FeSbO₄ (Cm, No. 8)
functional: r2SCAN meta-GGA
E_form: -1.6 eV/atom